DFT results

Calculations on MgAg2SiS2TeSe in Cc with r2SCAN yield an average distance from the Ag site to its 4 nearest neighbors of 2.665 Å.